First-principles data

r2SCAN run on Hf₂Co₂Ga (space group P4/mbm, #127) finished: mean-field critical temperature = 648 K, ΘCW = 379 K
r²SCAN+U+rVV10 run on Mn₂VCl₆ (space group C2/m, #12) finished: mean-field critical temperature = 36 K, ΘCW = -29 K
r2SCAN run on FrMnAs (space group P4/nmm, #129) finished: mean-field critical temperature = 996 K, ΘCW = -1710 K, magnon bandwidth = 112 meV, minimum magnon velocity v_min = 9.3 km s⁻¹
r2SCAN run on RaFe₂Se₃ (space group Pm, #6) finished: mean-field critical temperature = 1320 K, ΘCW = 183 K
r²SCAN+U run on K₂Mn(SO₄)F₃ (space group Pbcn, #60) finished: mean-field critical temperature = 57 K, ΘCW = -57 K, magnon bandwidth = 7.3 meV, highest magnon speed = 4.0 km s⁻¹
r²SCAN+rVV10 run on C₁₂H₁₂N₄NiO₄ (space group Fddd, #70) finished: mean-field critical temperature = 58 K, ΘCW = -58 K, magnon bandwidth = 15 meV, highest magnon speed = 12 km s⁻¹
r2SCAN run on PdAsO₄ (space group C2/c, #15) finished: mean-field critical temperature = 25 K, ΘCW = 4.4 K, magnon bandwidth = 21 meV, highest magnon speed = 6.0 km s⁻¹, minimum magnon velocity v_min = 0.57 km s⁻¹
r2SCAN run on NaTcF₅ (space group C2/c, #15) finished: mean-field critical temperature = 76 K, ΘCW = -74 K
r²SCAN+rVV10 run on RbGeVSe₃ (space group P2₁/m, #11) finished: mean-field critical temperature = 883 K, ΘCW = 883 K, magnon bandwidth = 395 meV
r²SCAN+U run on BaMo₂F₈ (space group Immm, #71) finished: mean-field critical temperature = 104 K, ΘCW = -75 K, magnon bandwidth = 21 meV, highest magnon speed = 9.6 km s⁻¹
r2SCAN run on Rb2MnH6 (space group Fm-3m) finished: mean-field critical temperature = 1.6 K, ΘCW = -4.9 K, magnon bandwidth = 0.56 meV, highest magnon speed = 0.37 km s⁻¹
r2SCAN run on Cs₂Cd₃ScF₁₂ (space group R3̄m, #166) finished: mean-field critical temperature = 151 K, ΘCW = 150 K